Computed values

r2SCAN gives Gd5Lu3O12 [I212121] (at 300 K) a cubic forces at classical thermal displacements percent of harmonic of 15, a four phonon percent of heat carrying phonons scattering of 3 and a tunnelling percent of conductivity of 7. r2SCAN gives the barium titanium oxide Ba₃Ti₂O₇ [Fmm2] (temperature: 300 K) a cubic forces at classical thermal displacements percent of harmonic of 14, a four phonon percent of heat carrying phonons scattering of 6 and a tunnelling percent of conductivity of 11.